Computed values

RuZn₃ [P6₃/mmc] by hybrid DFT (HSE06) → unit-cell volume (Z = 2) 109.4 Å³
Sc4Zr2Al2SiC [I4/mmm] by DFT (PBEsol) → cell volume (20 atoms) 409.5 Å³
Nb₈InPr₇O₃₂ [C2] by DFT (r2SCAN) → volume of the unit cell (Z = 2) 1284 Å³
Sc3Pt2Au [P4/mmm] by OFR2 → volume of the unit cell 107.9 Å³, number of formula units Z 1, volume per atom 17.98 Å³
SnHfO₄ [Cmmm] by DFT (PBEsol) → volume of the unit cell (12 atoms) 148.0 Å³, volume per atom 12.33 Å³
ZrGeO4 [I41/amd] by rigid-ion Morse (force field) → unit cell volume (24 atoms) 283.5 Å³
UReB4 [Cmmm] by DFT (PBEsol) → cell volume (24 atoms) 240.4 Å³, volume per atom 10.02 Å³
orthorhombic Ba2SiO4 [Pnma] by DFT (PBEsol) → volume of the conventional unit cell 437.3 Å³, number of atoms in the cell 28, volume per atom 15.62 Å³
MgO by PET-MAD (a learned potential that was trained on r2SCAN), at its own relaxed structure and not DFT's → unit cell volume 74.24 Å³, number of formula units Z 4, volume per atom 9.280 Å³
NH₄HF₂ [Pmna] by r2SCAN+rVV10 → conventional cell volume 235.5 Å³, number of formula units Z 4, volume per atom 7.360 Å³
YGeS [P4/nmm] by optB88-vdW → unit cell volume 126.8 Å³, number of formula units Z 2
SbCl₃F₂ [I4] by r2SCAN+rVV10 → volume of the conventional unit cell 1152 Å³, number of formula units Z 8
In₂Zn₃O₆ [R3m] by PBEsol+D3 → unit cell volume (hexagonal axes, Z = 3) 418.3 Å³
monoclinic BaBiO3 [C2/m] by SevenNet-0 (machine-learned potential) → unit cell volume (20 atoms) 344.6 Å³
Gd₄CaO₇ [P-1] by hybrid DFT (HSE06) → cell volume V 718.6 Å³, number of atoms in the cell 48
BaNiCu [P-6m2] by PET-OMat-S (machine-learned potential) → unit cell volume 70.14 Å³, number of atoms in the cell 3, volume per atom 23.38 Å³
AlCo₈Sc₃ [R3m] by DFT (r2SCAN) → unit cell volume (hexagonal axes) 480.6 Å³, number of formula units Z 3, volume per atom 13.35 Å³
Y₂NF₂Br [P-6m2] by DFT (PBEsol) → volume of the unit cell 208.8 Å³, number of formula units Z 2
ordered Mg₀.₂₅Hg₀.₂₅Zn₀.₅Se [P-4m2] by PBEsol+D3(BJ) → unit cell volume 192.9 Å³, number of atoms in the cell 8
CaIn2SnTe4 [P2/m] by r2SCAN+rVV10 → unit cell volume (Z = 1) 248.0 Å³
GaV₂C [R3m] by DFT (PBEsol) → unit cell volume (hexagonal axes) 140.0 Å³, number of formula units Z 3
Ca₃P₂O₈ [C2/m] by DFT (r2SCAN) → unit-cell volume (Z = 2) 296.0 Å³
ThLi₂K₂O₄ [C2/m] by DFT (PBEsol) → volume of the conventional unit cell 285.5 Å³, number of formula units Z 2
PbO [Fm-3m] by MACE-MPA-0 (machine-learned potential) → volume of the conventional unit cell 146.6 Å³, number of atoms in the cell 8, volume per atom 18.33 Å³